Calculated properties

Compound	Symmetry	Functional	Result
Al4S3Se3	P2/m	r²SCAN+D3(BJ)	unit cell volume 200.5 Å³; number of atoms in the cell 10
BaCuSn	P-6m2	LDA	unit cell volume (3 atoms) 83.99 Å³
Cs2CaBr2I2	I4/mmm	PBEsol	unit cell volume 600.2 Å³; number of atoms in the cell 14
Mg8SSe7	P3m1	r2SCAN	unit cell volume 411.4 Å³; number of formula units Z 1; volume per atom 25.71 Å³
rubidium lithium molybdate	Cc	r2SCAN	unit cell volume 515.8 Å³; number of formula units Z 4
V5Se4	I4/m	HSE06	unit cell volume (18 atoms) 277.4 Å³
rhombohedral PrOF	-	r²SCAN+rVV10	unit cell volume (hexagonal axes, Z = 6) 274.1 Å³; volume per atom 15.23 Å³
PdCo2Ge2	P4/mbm	PET-OMat-S (machine-learned potential)	unit cell volume (Z = 2) 131.1 Å³
LaCuSb	I41md	PBEsol	unit cell volume 287.1 Å³; number of atoms in the cell 12
LiMg4SbTe3	R3m	r²SCAN+rVV10	unit cell volume (hexagonal axes) 827.0 Å³; number of formula units Z 3; volume per atom 30.63 Å³
bismuth scandate	Pm-3m	MACE-MPA-0 (machine-learned potential)	unit cell volume (Z = 1) 68.24 Å³
perovskite sodium antimonate	-	r2SCAN	unit cell volume (20 atoms) 225.6 Å³; volume per atom 11.28 Å³